Calculations on AlFe3Ni12 (No. 123) with r²SCAN yield an energy above the ground-state hull of 0.0 meV atom⁻¹, a cohesive energy per atom of 4.79 eV atom⁻¹, an electronic DOS g(EF) of 0.52 per eV per atom, an unenhanced Sommerfeld coefficient γ of 19.7 mJ/(mol K²) and a D_calc of 8.58 g/cm^3.